Computed values

Formula & Space group & Functional & Result \\
\hline
Mg6Si4C4O7 & P-3m1 & r2SCAN & volume of the conventional unit cell 203.7 Å³; number of formula units Z 1 \\
SnGe2C3Si2 & P1, no. 1 & N12 & volume of the conventional unit cell 111.2 Å³; number of atoms in the cell 8 \\
Sn2Si3 & R-3m, no. 166 & PBE & volume of the conventional unit cell (hexagonal axes) 796.4 Å³; number of formula units Z 6 \\
CoNi2Cu & C2/m, no. 12 & PET-OMat-S (machine-learned potential) & volume of the conventional unit cell 88.18 Å³; number of atoms in the cell 8; volume per atom 11.02 Å³ \\
ZrNbBi & Fmmm, no. 69 & PBEsol & volume of the conventional unit cell 523.7 Å³; number of atoms in the cell 24 \\
Ru2RhCo2Al5 & Pm, no. 6 & PBEsol & volume of the conventional unit cell 124.6 Å³; number of atoms in the cell 10; volume per atom 12.46 Å³ \\
ThNF & P4/nmm & HSE06 & volume of the conventional unit cell 98.64 Å³; number of formula units Z 2; volume per atom 16.44 Å³ \\
PdO2F2 & P-1, no. 2 & rev-vdW-DF2 & volume of the conventional unit cell (10 atoms) 128.1 Å³ \\
SrRu4O12 & Im-3 & r2SCAN & volume of the conventional unit cell (34 atoms) 404.6 Å³; volume per atom 11.90 Å³ \\
LiZn2Ga & Fm-3m & PBE & volume of the conventional unit cell (16 atoms) 244.2 Å³; volume per atom 15.26 Å³ \\
TlInP2 & P-421m & r2SCAN+rVV10 & volume of the conventional unit cell (Z = 2) 212.1 Å³ \\
TlPSeS2 & Immm & r2SCAN+rVV10 & volume of the conventional unit cell (20 atoms) 504.2 Å³ \\